Calculated properties

Formula, Space group, Functional, Remark, Result
CsCrBrCl₂, "P4/mbm, #127", r2SCAN+U+rVV10, -, cell volume V (Z = 2) 274.7 Å³; volume per atom 27.47 Å³
Mg₅CdO₆, "C2/m, #12", r2SCAN+rVV10, -, cell volume V (24 atoms) 238.3 Å³
Ce₂Ir₂Pb, "P4/mbm, #127", DFT (r2SCAN), -, cell volume V 222.0 Å³; number of atoms in the cell 10
SnS2, I-42d, TPSSh, -, cell volume V (12 atoms) 365.6 Å³
CdPb₅Se₆, "C2/m, #12", MACE-MPA-0 (machine-learned potential), -, cell volume V (Z = 2) 697.5 Å³
Ca2N, R-3m, DFT (PBEsol), -, "cell volume V (hexagonal axes, Z = 3) 208.6 Å³"
Ag₂AlF₅, "P4/mmm, #123", DFT (PBE), -, cell volume V (Z = 1) 118.5 Å³
TaTi3Si2Ge2, Pmmm, MACE-MPA-0 (machine-learned potential), -, cell volume V 126.2 Å³; number of atoms in the cell 8; volume per atom 15.77 Å³
TaCu2Pd, Pmmn, PET-OMat-S (machine-learned potential), -, cell volume V 113.1 Å³; number of formula units Z 2
Lu₂TaNbO₈, "Immm, #71", DFT (PBEsol), -, cell volume V 305.3 Å³; number of atoms in the cell 24; volume per atom 12.72 Å³
NbV3O8, C2/m, DFT (PBEsol), doubtful, cell volume V 289.3 Å³; number of atoms in the cell 24
strontium monoselenide, "P6₃/mmc, #194", MACE-MPA-0 (machine-learned potential), -, cell volume V 126.1 Å³; number of formula units Z 2; volume per atom 31.52 Å³
AgAu₂In, "Cmc2₁, #36", SevenNet-0 (machine-learned potential), doubtful: it relaxed to a cell whose proportions differ from the given one's by over 8%, cell volume V 315.6 Å³; number of atoms in the cell 16; volume per atom 19.72 Å³
In2GaAlO6, R3, DFT (PBE), -, cell volume V (hexagonal axes) 329.9 Å³; number of atoms in the cell 30
TiWAl₂, "P4/mmm, #123", r2SCAN+rVV10, -, cell volume V 62.12 Å³; number of atoms in the cell 4
L21 Ni₂MnIn, -, "PET-OMat (a learned potential that was trained on PBE), at its own relaxed structure and not DFT's", -, cell volume V (Z = 4) 220.5 Å³
WCrP₂Cl₂, "P6̄m2, #187", rev-vdW-DF2, -, cell volume V (Z = 1) 97.65 Å³
columbium, -, DFT (PBEsol), -, cell volume V 34.92 Å³; number of atoms in the cell 2
NiBiSe, P213, PET-OMAD-S (machine-learned potential), -, cell volume V (Z = 4) 232.4 Å³
BaSiCl₅F, "I4mm, #107", DFT (r2SCAN), -, cell volume V 519.8 Å³; number of formula units Z 2; volume per atom 32.49 Å³
AuCu₃Sn₄, "C2, #5", PET-MAD-S 1.6 (machine-learned potential), -, cell volume V (Z = 4) 633.0 Å³
SiGe, "P3m1, #156", MACE-MPA-0 (machine-learned potential), -, cell volume V 174.9 Å³; number of atoms in the cell 8
NbF4, I4/mmm, optB86b-vdW, -, cell volume V 131.8 Å³; number of formula units Z 2
MgCdGe₂P₃As, "P1, #1", DFT (r2SCAN), -, cell volume V 183.0 Å³; number of formula units Z 1